Calculated properties

- Hf5 N5 Ti1 (space group C2/m): r²SCAN+DMFT at 600 K magnetic-ion character at the poorer band edge in DMFT, set to 0 if gapless or if a wide band determines the gap 0.00 %
- orthorhombic YF$_{3}$, As interstitial migration, q = -1: r2SCAN energy barrier for three-dimensional migration 1.05 eV